compound  space group  theory  remark  result
Ni$_3$Cu$_2$  R-3m, rhombohedral  AM05  other calculations of this phase find no net moment  total magnetic moment per formula unit 1.40 μB
NbCr2  P63/mmc  DFT-r2SCAN  -  total spin moment 0.00 μB per formula unit
RhCo$_4$Pt$_3$  C2/m, monoclinic  WC  -  total magnetic moment 8.9 μB per formula unit
Ba2CuTe3  P-4m2  DFT-r2SCAN  the magnetic order is undecided  magnetic moment per formula unit 0.00 μB
Cs$_2$PdTe  Cmcm, orthorhombic  DFT-HSE06  -  magnetic moment per formula unit 0.00 μB
Co2PtCu2  R-3m  DFT-r2SCAN  another spin order may be lower  magnetic moment 3.91 μB/formula unit
Mn3B4  Immm  HSE03  -  total magnetic moment 7.49 μB per formula unit
BaV(SO$_4$)$_2$  R-3, rhombohedral  r²SCAN+U  -  magnetic moment 3.0 μB per formula unit
TiTaN$_3$  Pnma, orthorhombic  DFT-HSE06  -  total spin moment 0.00 μB per formula unit
Sr$_3$In$_3$N  Cmcm, orthorhombic  r²SCAN+rVV10  -  net magnetic moment 0.00 μB per formula unit
tetragonal CrB  -  DFT-r2SCAN  the magnetic order is undecided  magnetic moment 0.00 μB/formula unit
Ca$_3$NbFe$_2$S$_9$  P-3m1, trigonal  DFT-HSE06  another spin order may be lower  magnetic moment 10.01 μB per formula unit
Co$_4$PtMn$_3$  R3m, rhombohedral  DFT (LDA)  doubtful; another spin order may be lower  net moment 4.04 μB/formula unit
AuGeNbO$_5$  Pca2$_1$, orthorhombic  DFT-r2SCAN  -  magnetic moment 0.00 μB per formula unit
Hf$_6$PtC$_4$Cl$_3$  C2/m, monoclinic  DFT-r2SCAN  -  magnetic moment per formula unit 0.00 μB
Mg$_7$FeSi$_4$O$_{16}$  P-1, triclinic  r²SCAN+U  the magnetic order is undecided  magnetic moment per formula unit 4.00 μB
Hf$_3$ZrCu$_4$  P4/mmm, tetragonal  HLE17  doubtful; another spin order may be lower  total magnetic moment 1.46 μB/formula unit
Ti4TcB2As  I4/mcm  DFT-r2SCAN  -  net magnetisation per formula unit 0.00 μ_B
HoCrO3  Pnma  DFT-r2SCAN  4f moments left out  magnetic moment per formula unit 0.00 μB
Rb$_2$Te$_2$  Pbam, orthorhombic  HSEsol  -  total magnetic moment 0.00 μB per formula unit
Y$_2$MgZn  P4/mmm, tetragonal  DFT-r2SCAN  -  magnetic moment 0.26 μB/formula unit
ThMnNi4  Cccm  DFT-r2SCAN  -  total magnetic moment 4.66 μB per formula unit
La$_3$GaN  Cmcm, orthorhombic  DFT-r2SCAN  -  net moment 0.85 μB/formula unit
LuBiF6  P-6  DFT-r2SCAN  -  magnetic moment 0.00 μB per formula unit
AlSiS  R-3m, rhombohedral  r²SCAN+D4  -  total magnetic moment 0.00 μB per formula unit
UB12  Fm-3m  r²SCAN+rVV10  -  total magnetic moment per formula unit 0.00 μB
Mg$_2$NiCu$_2$Si  C2/m, monoclinic  DFT-HSE06  -  net moment 0.00 μB/formula unit
LaCd$_2$  P6/mmm, hexagonal  DFT-r2SCAN  the magnetic order is undecided  net magnetisation per formula unit 0.26 μ_B
NaPdSe  Pbam, orthorhombic  DFT-r2SCAN  -  magnetic moment 0.00 μB/formula unit
U2O2IBr  P4mm  r²SCAN+rVV10  -  total spin moment 0.00 μB per formula unit
Lu3TaV7SiO24  P1  DFT-HSE06  -  total magnetic moment 0.00 μB/formula unit
Ba$_2$BiCoO$_6$  I4/mmm, tetragonal  r²SCAN+U  -  magnetic moment 0.00 μB/formula unit